## KLiTa2O6 [Cmmm]
DFT-PBE results
cell volume: 254.2 Å³
number of formula units Z: 2

## Tl6SI4 [P4/mnc, no. 128]
revPBE+D3 results
cell volume (Z = 2): 814.4 Å³

## BeCdSeTe [P3m1, no. 156]
DFT-PBE results
cell volume: 104.3 Å³
number of formula units Z: 1

## Zn2C [P6_3/mmc, no. 194]
DFT-PBEsol results
cell volume (6 atoms): 82.08 Å³